{"compound": "ordered Hf₀.₅Ti₀.₅O₂(001)", "space_group": "C2/m", "system": "14.5 Å thick layer", "method": "DFT-PBE", "remark": "doubtful: it includes the strain energy of another functional's geometry", "specific surface energy [J/m2]": 0.81}
{"compound": "Ce3 N6 Ta2(001)", "space_group": "I4/mmm", "method": "DFT (r2SCAN)", "specific surface energy [J/m2]": 1.38}
{"compound": "ordered HfGe₀.₅Si₁.₅(100)", "space_group": "C2", "system": "8.8 Å thick layer", "method": "PET-OMat-S (machine-learned potential)", "specific surface energy [J/m2]": 1.55}
{"compound": "As2 Ni1 Sn1(112̄0)", "space_group": "R3m", "system": "8.0 Å thick layer", "method": "PET-OMat-S (machine-learned potential)", "specific surface energy [J/m2]": 0.24}
{"compound": "Al1 C1 Ti3(100)", "space_group": "Pm3̄m", "method": "DFT (r2SCAN)", "specific surface energy [J/m2]": 2.07}
{"compound": "Ga1 In2 N4 Y1(010)", "space_group": "Cm", "system": "8.9 Å thick layer", "method": "SevenNet-l3i5 (machine-learned potential)", "specific surface energy [J/m2]": 0.99}
{"compound": "TlSn2As2", "space_group": "R-3m", "system": "(0001) surface", "method": "r²SCAN+rVV10", "specific surface energy [J/m2]": 0.45}
{"compound": "Co1 Ni1 Si4(112̄0)", "space_group": "R3̄m", "system": "3.8 Å thick layer", "method": "DFT-PBEsol", "specific surface energy [J/m2]": 1.74}
{"compound": "Au1 Cu1 Sn2(010)", "space_group": "Pnnm", "system": "14.4 Å thick layer", "method": "WC", "remark": "doubtful: it includes the strain energy of another functional's geometry", "specific surface energy [J/m2]": 0.94}
{"compound": "L12 TaIr3", "space_group": "Pm-3m", "system": "(221) surface", "method": "DFT (r2SCAN)", "specific surface energy [J/m2]": 3.23}
{"compound": "B20 NiSi", "space_group": "P213", "system": "(001) surface, 8.9 Å film", "method": "DFT-PBEsol", "specific surface energy [J/m2]": 1.07}
{"compound": "half-Heusler ScPtSb(210)", "method": "r²SCAN+rVV10", "specific surface energy [J/m2]": 1.69}